| Formula | Space group | Theory | Remark | Total magnetic moment [μB/formula unit] |
|---|---|---|---|---|
| tetragonal strontium aluminum phosphide (SrAl₇P) | I4mm | DFT (r2SCAN) | - | 0.00 |
| NaLi2Cu2S3 | P-3m1 | r2SCAN+rVV10 | - | 0.00 |
| tetragonal silver magnesium aluminum selenide (AgMg₂AlSe₄) | I4̄2m | DFT (r2SCAN) | - | 0.00 |
| orthorhombic lithium palladium chloride (Li₂PdCl₄) | Cmce | hybrid DFT (HSE06) | - | 0.00 |
| cubic HfO₆Rb₂Te | Fm3̄m | DFT (r2SCAN) | - | 0.00 |
| β-InSe | - | rev-vdW-DF2 | - | 0.00 |
| elpasolite F₆K₂NaRh | - | DFT (PBE) | - | 0.00 |
| cubic potassium chromium selenide (KCrSe₂) | Fd3̄m | DFT (PBE) | - | 3.0 |
| tetragonal ZnAl₈ intermetallic | I4/mmm | DFT (r2SCAN) | - | 0.00 |
| tetragonal ZnIn₈Pb₂ intermetallic | P4/mmm | DFT (r2SCAN) | - | 0.00 |
| cubic cobalt iron sulfide (Co₅FeS₈) | F4̄3m | DFT (r2SCAN) | - | 1.01 |
| Y10HfN12 | I4/mmm | DFT (r2SCAN) | the magnetic order is undecided | 0.37 |